* Cd5HgSe4Te2 [P3m1]: DFT-LDA conventional cell volume 355.1 Å³, number of formula units Z 1
* TaAl [Pm-3m]: DFT (PBE) conventional cell volume 33.53 Å³, number of formula units Z 1
* BaTiO [P4/nmm]: r2SCAN meta-GGA conventional cell volume (6 atoms) 125.3 Å³
* CdB2PbO6 [R-3]: DFT (PBEsol) conventional cell volume (hexagonal axes, Z = 3) 340.1 Å³, volume per atom 11.34 Å³
* ordered ZnAs1.75P0.25 [P1]: r2SCAN meta-GGA conventional cell volume 274.4 Å³, number of atoms in the cell 12
* TlMnPaO6 [P312]: r2SCAN meta-GGA conventional cell volume (9 atoms) 114.3 Å³, volume per atom 12.70 Å³
* Rb3BiZrO6 [C2]: r2SCAN+rVV10 conventional cell volume (Z = 2) 403.7 Å³, volume per atom 18.35 Å³
* TiCoBeAl [F-43m]: r2SCAN meta-GGA conventional cell volume (Z = 4) 189.4 Å³, volume per atom 11.84 Å³
* EuSi2 [P6/mmm]: r2SCAN meta-GGA conventional cell volume (Z = 1) 61.17 Å³, volume per atom 20.39 Å³
* Sc2Au4Cu2B [I4/mmm]: r2SCAN+SOC conventional cell volume 286.6 Å³, number of formula units Z 2
* Hg2Ga2SSe3 [P3m1]: PBE+D3(BJ) conventional cell volume 190.9 Å³, number of formula units Z 1, volume per atom 23.86 Å³
* Ni3OsAl4 [Im-3m]: DFT (PBEsol) conventional cell volume 196.2 Å³, number of formula units Z 2
* Mg30ZnNiO32 [P4/mmm]: r2SCAN+U conventional cell volume (Z = 1) 595.2 Å³
* Fe7Ir [Im-3m]: r2SCAN meta-GGA conventional cell volume 195.2 Å³, number of formula units Z 2, volume per atom 12.20 Å³
* La2InTe [Cmcm]: DFT-LDA conventional cell volume (Z = 4) 507.8 Å³
* PtSe2Br6 [P-1]: r2SCAN+rVV10 conventional cell volume (Z = 2) 525.2 Å³
* BaSrS2O8 [P-3m1]: DFT (PBEsol) conventional cell volume 200.8 Å³, number of formula units Z 1, volume per atom 16.73 Å³
* LaCu2P2 [P4/nmm]: DFT (PBEsol) conventional cell volume 161.8 Å³, number of formula units Z 2, volume per atom 16.18 Å³
* Ta2Nb3Te4 [Cm]: HSE06 hybrid DFT conventional cell volume 385.9 Å³, number of formula units Z 2
* BaSc8As4Se6 [Cmcm]: r2SCAN meta-GGA conventional cell volume (Z = 4) 1702 Å³, volume per atom 22.39 Å³
* SnSi7 [Pm]: GFN1-xTB (tight binding) conventional cell volume 367.5 Å³, number of formula units Z 2
* ordered Sn0.625Ge0.125Si0.25 [Cm]: DFT (PBE) conventional cell volume (16 atoms) 488.7 Å³, volume per atom 30.55 Å³
* nickel(II) sulfide [Fm-3m]: SCAN+rVV10 conventional cell volume (Z = 4) 103.0 Å³
* Bi2ScAlO6 [R3]: rSCAN conventional cell volume (hexagonal axes, 30 atoms) 369.3 Å³, volume per atom 12.31 Å³